* Ca2MgBiSb [Cmc21]: r2SCAN+rVV10 single-axis rms displacement u_rms (Ca, 298 K) 0.128 angstrom, single-axis rms displacement u_rms (Mg, 298 K) 0.117 angstrom, single-axis rms displacement u_rms (Bi, 298 K) 0.120 angstrom, single-axis rms displacement u_rms (Sb, 298 K) 0.098 angstrom
* Cs6PbS4 [P63mc]: r2SCAN+rVV10 single-axis rms displacement u_rms (Cs, 298 K) 0.188 angstrom, single-axis rms displacement u_rms (Pb, 298 K) 0.147 angstrom, single-axis rms displacement u_rms (S, 298 K) 0.183 angstrom